[r²SCAN+rVV10] Fm-3m LiF(100) on P4/nmm AgLaOS(001), fit 2: W_sep = 0.439 J/m2, d_min (film–substrate) = 2.48 Å, potential step due to the interface dipole = -0.817 eV
[DFT-r2SCAN] monoclinic Ag₃O₈P₂Rh in C2/m, monoclinic: shortest P–O bond length = 1.52 Å, shortest Rh–O bond length = 2.04 Å, shortest Ag–O bond length = 2.21 Å
[DFT-r2SCAN] tetragonal CdCs₂F₆Pd in I4/mmm, tetragonal: formation energy per atom = -2.39 eV per atom
[r²SCAN+U] trigonal AcNiO₆Tc in P312, trigonal: net spin moment = 0.22 μB per atom
[r²SCAN+U] orthorhombic Co₂SiO₄ (dicobalt silicate) in Pnma, orthorhombic, (1 0 0) surface plane, Co-terminated, with 2 O beneath: occupied surface-state level above the bulk VBM = 0.19 eV, bulk CBM minus lowest unoccupied surface-state energy = 0.42 eV, direction-averaged surface stress (tensile positive) = -1.8 N/m
[DFT-r2SCAN] orthorhombic NbNi₆Sc in Pmm2, orthorhombic: elastic stiffness constant C11 = 341 GPa, elastic stiffness constant C12 = 126 GPa, elastic stiffness constant C13 = 147 GPa, elastic stiffness constant C22 = 301 GPa, elastic stiffness constant C23 = 132 GPa, elastic stiffness constant C33 = 268 GPa
[r²SCAN+rVV10] film of AlSb(100) (F4̄3m) on CdZnTe₂(001) (P4̄m2) [zincblende (100)], coincidence cell 4: closest approach of atoms across the junction = 2.59 Å
[MACE-MPA-0 (a learned potential that was trained on PBE), at its own relaxed structure and not DFT's] ReCl3 in R-3m: formation energy per atom = -0.68 eV per atom; vs observed: formation enthalpy = -263.6 kJ/mol (hexagonal, 298 K)
[mBJ] monoclinic C₂N₂NiSSe in Cm, monoclinic: net spin moment = 0.29 μB per atom
[DFT (LDA)] rhombohedral Se₆TaZr₂ in R3̄, rhombohedral, ultrathin sheet, 2 layers: vacuum work function = 5.30 eV
[r²SCAN+U] NaLiCuF4 in Imma: theoretical energy gap = 2.88 eV
[DFT (LDA)] double perovskite strontium aluminum tantalate in Fm3̄m, cubic, +2% uniaxial strain along [110]: theoretical energy gap = 3.38 eV